PBE0 gives BaCaDy4O8 (space group Pmc21) (remark: 4f moments left out) a magnetic moment of 0.00 μB/formula unit.

DFT-r2SCAN predicts that MnScZn11 (space group C2/m) has a net moment per formula unit of 0.00 μB.

DFT-PBEsol predicts that N4ReTi2 (space group P4/nmm) has a magnetic moment of 0.00 μB/formula unit.

r2SCAN+D4 gives BrClGe (space group P3m1) a magnetic moment per formula unit of 0.00 μB.

optB86b-vdW predicts that Ag3RuS8 (space group P1) has a magnetic moment of 0.00 μB/formula unit.

r2SCAN+rVV10 predicts that TlInSnTe4 (space group I222) has a total magnetic moment per formula unit of 0.00 μB.

DFT-r2SCAN predicts that AuGeLa (space group I41md) has a total spin moment of 0.00 μB per formula unit.

r2SCAN+rVV10 predicts that K2O2Sr (space group P-3m1) has a magnetic moment per formula unit of 0.00 μB.

DFT-r2SCAN predicts that NbPd14V (space group P4/mmm) has a net magnetic moment of 0.00 μB/formula unit.

DFT-r2SCAN predicts that Y6Ir2Al (space group Immm) has a total spin moment of 0.00 μB per formula unit.

MS-PBEl gives MgSe2V (space group C2/m) a magnetic moment of 0.00 μB/formula unit.

DFT-r2SCAN predicts that Au2Hf3N2 (space group Pmmn) has a total magnetic moment per formula unit of 0.00 Bohr magnetons.